With r2SCAN+rVV10, we obtain for Al2O3–SiO2–B2O3 glass (48.8 mol% Al2O3, 40 mol% SiO2, 11.2 mol% B2O3) (remark: a learned potential made the glass) a vibrational entropy at 300 K of 1.60 k_B per atom and a zero-point energy of 100 meV/atom.

Calculations on tetragonal Au6MgSb (P4/mmm) with r²SCAN yield an energy above hull of 82 meV/atom, a cohesive energy of 3.24 eV/atom, a states at Fermi level of 0.34 per eV per atom, an unenhanced Sommerfeld coefficient of 6.40 mJ/(mol K²), a density of 14.92 g/cm³ and a formation energy with spin-orbit coupling of -0.135 eV/atom.